First-principles data

In2Ga3As4Sb [Cm, No. 8]
functional: SOGGA
conventional cell volume: 512.5 Å³
number of formula units Z: 2

WCoAl5 [P4/mmm, No. 123]
functional: hybrid DFT (HSE06)
unit cell volume (7 atoms): 102.8 Å³
volume per atom: 14.69 Å³

KNaBaSn [F-43m, No. 216]
functional: PET-OMat-S (machine-learned potential)
cell volume (Z = 4): 588.4 Å³
volume per atom: 36.78 Å³

radium difluoride [P4/nmm, No. 129]
functional: r²SCAN0
unit-cell volume (6 atoms): 117.4 Å³

YAgTe2 [Pnma, No. 62]
functional: r²SCAN+rVV10
volume of the unit cell (Z = 4): 485.1 Å³

PbZn5P2Br6 [Pm, No. 6]
functional: r²SCAN+rVV10
unit cell volume: 378.0 Å³
number of formula units Z: 1
volume per atom: 27.00 Å³

CsInBr3 [Imm2, No. 44]
functional: DFT (r2SCAN)
volume of the conventional unit cell (Z = 4): 899.2 Å³

Li21Fe4O16 [C2]
functional: r²SCAN+U
volume of the unit cell (82 atoms): 775.7 Å³

Si5C3 [R3m, No. 160]
functional: DFT (r2SCAN)
unit cell volume (hexagonal axes, 24 atoms): 297.5 Å³

SnSi2Ge3 [C222, No. 21]
functional: PET-MAD-S 1.6 (machine-learned potential)
unit cell volume (Z = 4): 567.0 Å³
volume per atom: 23.63 Å³

carborundum [P-6m2, No. 187]
functional: DFT-PBEsol
unit cell volume (Z = 1): 17.89 Å³
volume per atom: 8.945 Å³

Ba3RhSbO7 [I4mm, No. 107]
functional: optB88-vdW
unit cell volume: 375.0 Å³
number of formula units Z: 2

V6TeSe [Pm-3, No. 200]
functional: DFT (r2SCAN)
conventional cell volume: 110.6 Å³
number of atoms in the cell: 8

Co2Al2Cu3 [I4mm]
functional: PET-OMat-S (machine-learned potential)
unit cell volume: 167.4 Å³
number of atoms in the cell: 14

B3ON2F [Pnma, No. 62]
functional: r²SCAN+D4
unit cell volume (28 atoms): 268.5 Å³
volume per atom: 9.590 Å³

LiF2 [C2/m]
functional: r²SCAN+rVV10
unit cell volume: 130.2 Å³
number of atoms in the cell: 12

CdZnGeO4 [Pmma, No. 51]
functional: MACE-MPA-0 (machine-learned potential)
cell volume V (Z = 2): 171.3 Å³

vacancy-ordered double perovskite Rb2HfCl6 [Fm-3m]
functional: DFT (r2SCAN)
unit-cell volume: 1059 Å³
number of atoms in the cell: 36

Li2TlInTe4 [I-4]
functional: r²SCAN+rVV10
cell volume V (16 atoms): 530.6 Å³

SnGaBO4 [Pnma, No. 62]
functional: MACE-MPA-0 (machine-learned potential)
volume of the conventional unit cell (28 atoms): 354.7 Å³
volume per atom: 12.67 Å³

Ta2GaC MAX phase [P63/mmc, No. 194]
functional: DFT-PBEsol
unit-cell volume (8 atoms): 111.8 Å³

Si3C2Ge [Cm]
functional: DFT-PBEsol
unit-cell volume: 164.4 Å³
number of formula units Z: 2

γ-CuBr [F-43m]
functional: PET-MAD-S 1.6 (machine-learned potential)
cell volume: 180.2 Å³
number of formula units Z: 4

AgMg3 [P63/mmc, No. 194]
functional: EAM (force field)
unit-cell volume: 168.5 Å³
number of formula units Z: 2

BaTaO3 [Pm-3m, No. 221]
functional: HSE03+SOC
conventional cell volume (5 atoms): 68.03 Å³

NaNiAsO4 [R-3]
functional: PBE+U
unit-cell volume (hexagonal axes): 583.8 Å³
number of formula units Z: 6

KSrTaTcO6 [Cmmm, No. 65]
functional: DFT (r2SCAN)
volume of the conventional unit cell: 503.2 Å³
number of formula units Z: 4

CeRhPt2 [P4/mmm, No. 123]
functional: DFT (r2SCAN)
unit cell volume (4 atoms): 69.16 Å³

Na2HgSiS4 [I-42m, No. 121]
functional: DFT (LDA)
unit cell volume (Z = 2): 370.3 Å³

BiSc3S6 [Fdd2]
functional: r²SCAN+rVV10
unit cell volume (80 atoms): 1810 Å³

Ca2Ni7ZnP3 [I-4m2, No. 119]
functional: DFT-PBE
conventional cell volume: 362.7 Å³
number of formula units Z: 2
volume per atom: 13.95 Å³

Cd2SiGePAs3 [P1]
functional: vdW-DF-C09
unit-cell volume (8 atoms): 191.4 Å³